GdNiP(101̄0) surface (P6₃/mmc), top layer 0.5 Gd (out of 2 Gd), then Ni (out of NiP), P (out of NiP), 1.5 Gd (out of 2 Gd) and NiP by r2SCAN meta-GGA => moment within spheres of topmost atoms (Gd) 7.19 μB
Ag₅Se₂F₂ (C2/m) by r2SCAN meta-GGA => wavelength (dip in reflectance) 670 nm, reflectance (dip in reflectance) 16 %